monoclinic thorium triselenide [P2₁/m, No. 11] (at 300 K) was studied in r2SCAN+rVV10, where its single-grain lattice thermal conductivity κ_l (a axis, 100 nm grain) equals 2.3 W/mK, its lattice thermal conductivity along the b axis within a single 100 nm grain equals 3.1 W/mK and its grain-interior phonon thermal conductivity parallel to c at 100 nm grain size equals 0.42 W/mK. Within r2SCAN meta-GGA, wurtzite-derived cadmium germanium nitride (at 300 K) is found to have a single-grain lattice thermal conductivity κ_l (a axis, 100 nm grain) of 6.3 W/mK, a lattice thermal conductivity along the b axis within a single 100 nm grain of 7.5 W/mK and a grain-interior phonon thermal conductivity parallel to c at 100 nm grain size of 7.0 W/mK. Within r2SCAN+U, monoclinic SrMo₂O₂(P₂O₇)₂ [P2₁/c, No. 14] (at 300 K) is found to have a single-grain lattice thermal conductivity κ_l (a axis, 100 nm grain) of 1.3 W/mK, a lattice thermal conductivity along the b axis within a single 100 nm grain of 1.4 W/mK and a grain-interior phonon thermal conductivity parallel to c at 100 nm grain size of 1.4 W/mK. Within r2SCAN+U, triclinic Ca₂NiTe₄O₁₀Cl₂ [P-1, No. 2] (at 300 K) is found to have a single-grain lattice thermal conductivity κ_l (a axis, 100 nm grain) of 1.5 W/mK, a lattice thermal conductivity along the b axis within a single 100 nm grain of 1.3 W/mK and a grain-interior phonon thermal conductivity parallel to c at 100 nm grain size of 1.4 W/mK. tetragonal Zr₂FePtBi₂ [I-42d, No. 122] (at 300 K) was studied in r2SCAN meta-GGA, where its single-grain lattice thermal conductivity κ_l (a axis, 100 nm grain) equals 4.1 W/mK, its lattice thermal conductivity along the b axis within a single 100 nm grain equals 4.1 W/mK and its grain-interior phonon thermal conductivity parallel to c at 100 nm grain size equals 3.8 W/mK. Within r2SCAN meta-GGA, CrBe₂ Laves phase (at 300 K) is found to have a single-grain lattice thermal conductivity κ_l (a axis, 100 nm grain) of 19 W/mK, a lattice thermal conductivity along the b axis within a single 100 nm grain of 19 W/mK and a grain-interior phonon thermal conductivity parallel to c at 100 nm grain size of 24 W/mK. Within r2SCAN meta-GGA, trigonal BaGeIrO₆ [P312, No. 149] (at 300 K) is found to have a single-grain lattice thermal conductivity κ_l (a axis, 100 nm grain) of 4.9 W/mK, a lattice thermal conductivity along the b axis within a single 100 nm grain of 4.9 W/mK and a grain-interior phonon thermal conductivity parallel to c at 100 nm grain size of 2.3 W/mK. Within r2SCAN meta-GGA, Mg3Nb2O8 [C2/m] (at 300 K) is found to have a single-grain lattice thermal conductivity κ_l (a axis, 100 nm grain) of 6.4 W/mK, a lattice thermal conductivity along the b axis within a single 100 nm grain of 6.7 W/mK and a grain-interior phonon thermal conductivity parallel to c at 100 nm grain size of 6.8 W/mK. orthorhombic BaCaMnTe₃ [Pnma, No. 62] (at 300 K) was studied in r2SCAN+rVV10, where its single-grain lattice thermal conductivity κ_l (a axis, 100 nm grain) equals 0.66 W/mK, its lattice thermal conductivity along the b axis within a single 100 nm grain equals 0.92 W/mK and its grain-interior phonon thermal conductivity parallel to c at 100 nm grain size equals 0.61 W/mK. Within r2SCAN meta-GGA, rhombohedral Sr₄RuO₆ [R-3c, No. 167] (at 300 K) is found to have a single-grain lattice thermal conductivity κ_l (a axis, 100 nm grain) of 2.9 W/mK, a lattice thermal conductivity along the b axis within a single 100 nm grain of 2.9 W/mK and a grain-interior phonon thermal conductivity parallel to c at 100 nm grain size of 3.8 W/mK. tetragonal AgCuCdGeSe₄ [I-4, No. 82] (at 300 K) was studied in r2SCAN+rVV10, where its single-grain lattice thermal conductivity κ_l (a axis, 100 nm grain) equals 0.88 W/mK, its lattice thermal conductivity along the b axis within a single 100 nm grain equals 0.88 W/mK and its grain-interior phonon thermal conductivity parallel to c at 100 nm grain size equals 0.62 W/mK. CaMnSbO6 [P-31c] (at 300 K) was studied in r2SCAN+U (remark: metallic, and in good metals electrons carry most of the heat; the lattice part leaves out scattering by electrons, so may be too high), where its single-grain lattice thermal conductivity κ_l (a axis, 100 nm grain) equals 4.4 W/mK, its lattice thermal conductivity along the b axis within a single 100 nm grain equals 4.4 W/mK and its grain-interior phonon thermal conductivity parallel to c at 100 nm grain size equals 1.9 W/mK. trigonal SrCd₂P₂ [P-3m1, No. 164] (at 300 K) was studied in r2SCAN meta-GGA, where its single-grain lattice thermal conductivity κ_l (a axis, 100 nm grain) equals 2.9 W/mK, its lattice thermal conductivity along the b axis within a single 100 nm grain equals 2.9 W/mK and its grain-interior phonon thermal conductivity parallel to c at 100 nm grain size equals 2.0 W/mK. Within r2SCAN meta-GGA, orthorhombic tungsten digermanide [Pnma, No. 62] (at 600 K) (remark: metallic, and in good metals electrons carry most of the heat; by r2SCAN, their part is 20 W/(m K) at 300 K; the lattice part leaves out scattering by electrons, so may be too high) is found to have a single-grain lattice thermal conductivity κ_l (a axis, 100 nm grain) of 5.0 W/mK, a lattice thermal conductivity along the b axis within a single 100 nm grain of 7.5 W/mK and a grain-interior phonon thermal conductivity parallel to c at 100 nm grain size of 6.0 W/mK. Within r2SCAN meta-GGA, BaPr2PdO5 [P4/mbm] (at 300 K) is found to have a single-grain lattice thermal conductivity κ_l (a axis, 100 nm grain) of 2.3 W/mK, a lattice thermal conductivity along the b axis within a single 100 nm grain of 2.3 W/mK and a grain-interior phonon thermal conductivity parallel to c at 100 nm grain size of 2.3 W/mK. Within r2SCAN meta-GGA, orthorhombic calcium pyroantimonate [Imma, No. 74] (at 300 K) is found to have a single-grain lattice thermal conductivity κ_l (a axis, 100 nm grain) of 2.4 W/mK, a lattice thermal conductivity along the b axis within a single 100 nm grain of 2.6 W/mK and a grain-interior phonon thermal conductivity parallel to c at 100 nm grain size of 2.1 W/mK. trigonal LiCrS₂ [P-3m1, No. 164] (at 300 K) was studied in r2SCAN meta-GGA, where its single-grain lattice thermal conductivity κ_l (a axis, 100 nm grain) equals 10 W/mK, its lattice thermal conductivity along the b axis within a single 100 nm grain equals 10 W/mK and its grain-interior phonon thermal conductivity parallel to c at 100 nm grain size equals 2.0 W/mK. FeVSe2 [P-4m2] (at 300 K) was studied in r2SCAN+rVV10 (remark: metallic, and in good metals electrons carry most of the heat; the lattice part leaves out scattering by electrons, so may be too high), where its single-grain lattice thermal conductivity κ_l (a axis, 100 nm grain) equals 8.5 W/mK, its lattice thermal conductivity along the b axis within a single 100 nm grain equals 8.5 W/mK and its grain-interior phonon thermal conductivity parallel to c at 100 nm grain size equals 0.86 W/mK. monoclinic ZrTeS₂ [P2₁/m, No. 11] (at 300 K) was studied in r2SCAN+rVV10, where its single-grain lattice thermal conductivity κ_l (a axis, 100 nm grain) equals 5.1 W/mK, its lattice thermal conductivity along the b axis within a single 100 nm grain equals 6.3 W/mK and its grain-interior phonon thermal conductivity parallel to c at 100 nm grain size equals 0.64 W/mK. triclinic BaCdAs₂O₇ [P-1, No. 2] (at 300 K) was studied in r2SCAN meta-GGA, where its single-grain lattice thermal conductivity κ_l (a axis, 100 nm grain) equals 1.3 W/mK, its lattice thermal conductivity along the b axis within a single 100 nm grain equals 0.90 W/mK and its grain-interior phonon thermal conductivity parallel to c at 100 nm grain size equals 0.92 W/mK. Within r2SCAN meta-GGA, hexagonal KZnBe₃F₉ [P-6c2, No. 188] (at 300 K) is found to have a single-grain lattice thermal conductivity κ_l (a axis, 100 nm grain) of 1.1 W/mK, a lattice thermal conductivity along the b axis within a single 100 nm grain of 1.1 W/mK and a grain-interior phonon thermal conductivity parallel to c at 100 nm grain size of 1.5 W/mK. triclinic Ca₅Ge₃O₁₁ [P-1, No. 2] (at 600 K) was studied in r2SCAN meta-GGA, where its single-grain lattice thermal conductivity κ_l (a axis, 100 nm grain) equals 1.4 W/mK, its lattice thermal conductivity along the b axis within a single 100 nm grain equals 1.4 W/mK and its grain-interior phonon thermal conductivity parallel to c at 100 nm grain size equals 1.2 W/mK. orthorhombic Ba₂MgBiSb [Cmc2₁, No. 36] (at 300 K) was studied in r2SCAN+rVV10, where its single-grain lattice thermal conductivity κ_l (a axis, 100 nm grain) equals 1.5 W/mK, its lattice thermal conductivity along the b axis within a single 100 nm grain equals 0.72 W/mK and its grain-interior phonon thermal conductivity parallel to c at 100 nm grain size equals 1.1 W/mK. BaAgP [P63/mmc] (at 300 K) was studied in r2SCAN+rVV10, where its single-grain lattice thermal conductivity κ_l (a axis, 100 nm grain) equals 3.1 W/mK, its lattice thermal conductivity along the b axis within a single 100 nm grain equals 3.1 W/mK and its grain-interior phonon thermal conductivity parallel to c at 100 nm grain size equals 3.2 W/mK.